Computed values

Task: estimate the r2SCAN, harmonic result for NaLiBe3O4 [I4/m].
Answer: ratio of the lowest phonon gap's upper edge to its lower (1 if there is no gap) by r2SCAN 1.05, zero-point energy by r2SCAN 96.7 meV per atom and vibrational entropy at 298 K by r2SCAN 100.8 J/(mol K)

Task: estimate the r2SCAN, harmonic result for Mo₃Li₂S₄ [P1, No. 1].
Answer: ratio of the lowest phonon gap's upper edge to its lower (1 if there is no gap) by r2SCAN 1.06, zero-point energy by r2SCAN 49.2 meV per atom and vibrational entropy at 298 K by r2SCAN 204.3 J/(mol K)

Task: estimate the r2SCAN+rVV10, harmonic result for CuSr₃Ge₂ [Pnma, No. 62].
Answer: ratio of the lowest phonon gap's upper edge to its lower (1 if there is no gap) by r2SCAN 1, zero-point energy by r2SCAN 20.8 meV per atom and vibrational entropy at 298 K by r2SCAN 253.2 J/(mol K)

Q: What does r2SCAN, harmonic give for ordered Sc₁.₅In₀.₅N [P6₃/mmc, No. 194] (element: In, at: M)?
A: The ratio of the lowest phonon gap's upper edge to its lower (1 if there is no gap) by r2SCAN is 1.14, the zero-point energy by r2SCAN is 56.4 meV per atom, the vibrational entropy at 298 K by r2SCAN is 64.8 J/(mol K), the lowest phonon at M (negative if imaginary) by r2SCAN is 70 cm⁻¹, the mean frequency of In's vibrations by r2SCAN is 101 cm⁻¹ and the mean force constant of In by r2SCAN is 76 N/m.

Task: estimate the r2SCAN, harmonic result for V5P2N [Pbam] (element: V).
Answer: ratio of the lowest phonon gap's upper edge to its lower (1 if there is no gap) by r2SCAN 1.02, zero-point energy by r2SCAN 58.8 meV per atom, vibrational entropy at 298 K by r2SCAN 152.8 J/(mol K), mean frequency of V's vibrations by r2SCAN 257 cm⁻¹, mean force constant of V by r2SCAN 223 N/m and root-mean-square displacement of V along one axis at 0 K by r2SCAN 0.0382 Å

Task: estimate the r2SCAN, harmonic result for PdMnAs [P6̄2m, No. 189].
Answer: ratio of the lowest phonon gap's upper edge to its lower (1 if there is no gap) by r2SCAN 1.09, zero-point energy by r2SCAN 23.5 meV per atom and vibrational entropy at 298 K by r2SCAN 123.9 J/(mol K)

Q: What does r2SCAN, harmonic give for ordered Cs₂Ga₀.₅Al₀.₅Bi₂ [P2₁/m, No. 11] (element: Cs)?
A: The ratio of the lowest phonon gap's upper edge to its lower (1 if there is no gap) by r2SCAN is 1.13, the zero-point energy by r2SCAN is 15.4 meV per atom, the vibrational entropy at 298 K by r2SCAN is 278.5 J/(mol K), the mean frequency of Cs's vibrations by r2SCAN is 46 cm⁻¹, the mean force constant of Cs by r2SCAN is 19 N/m and the root-mean-square displacement of Cs along one axis at 0 K by r2SCAN is 0.0564 Å.

Q: What does r2SCAN, harmonic give for HfGeC₆ [P6₃mc, No. 186]?
A: The ratio of the lowest phonon gap's upper edge to its lower (1 if there is no gap) by r2SCAN is 1.02, the zero-point energy by r2SCAN is 91.9 meV per atom and the vibrational entropy at 298 K by r2SCAN is 178.4 J/(mol K).

Q: What does r2SCAN, harmonic give for AgSbO₃ [F4̄3m, No. 216]?
A: The ratio of the lowest phonon gap's upper edge to its lower (1 if there is no gap) by r2SCAN is 1.24, the zero-point energy by r2SCAN is 61.5 meV per atom and the vibrational entropy at 298 K by r2SCAN is 124.0 J/(mol K).

Task: estimate the r2SCAN, harmonic result for Re₃W₂Ti₃ [Immm, No. 71].
Answer: ratio of the lowest phonon gap's upper edge to its lower (1 if there is no gap) by r2SCAN 1, zero-point energy by r2SCAN 37.2 meV per atom and vibrational entropy at 298 K by r2SCAN 229.6 J/(mol K)

Task: estimate the r2SCAN, harmonic result for SrIn2O4 [P21/c] (element: O).
Answer: ratio of the lowest phonon gap's upper edge to its lower (1 if there is no gap) by r2SCAN 1.01, zero-point energy by r2SCAN 54.2 meV per atom, vibrational entropy at 298 K by r2SCAN 167.3 J/(mol K), mean frequency of O's vibrations by r2SCAN 389 cm⁻¹, mean force constant of O by r2SCAN 162 N/m and root-mean-square displacement of O along one axis at 0 K by r2SCAN 0.0594 Å

Q: What does r2SCAN, harmonic give for MgAl3 [R-3m]?
A: The ratio of the lowest phonon gap's upper edge to its lower (1 if there is no gap) by r2SCAN is 1, the zero-point energy by r2SCAN is 39.2 meV per atom and the vibrational entropy at 298 K by r2SCAN is 108.0 J/(mol K).

Task: estimate the r2SCAN, harmonic result for Ti₃CaO₇ [Pnma, No. 62].
Answer: ratio of the lowest phonon gap's upper edge to its lower (1 if there is no gap) by r2SCAN 1.2, zero-point energy by r2SCAN 73.2 meV per atom and vibrational entropy at 298 K by r2SCAN 198 J/(mol K)

Task: estimate the r2SCAN, harmonic result for Ca8Pt7CF48 [R-3].
Answer: ratio of the lowest phonon gap's upper edge to its lower (1 if there is no gap) by r2SCAN 1.29, zero-point energy by r2SCAN 55.0 meV per atom and vibrational entropy at 298 K by r2SCAN 1645 J/(mol K)

Task: estimate the r2SCAN, harmonic result for Pd₃Cs₂S₄ [Fmmm, No. 69].
Answer: ratio of the lowest phonon gap's upper edge to its lower (1 if there is no gap) by r2SCAN 1.23, zero-point energy by r2SCAN 32.1 meV per atom and vibrational entropy at 298 K by r2SCAN 332.1 J/(mol K)

Q: What does r2SCAN, harmonic give for SnTiF₆ [P1, No. 1]?
A: The ratio of the lowest phonon gap's upper edge to its lower (1 if there is no gap) by r2SCAN is 1.03, the zero-point energy by r2SCAN is 48.9 meV per atom and the vibrational entropy at 298 K by r2SCAN is 228.8 J/(mol K).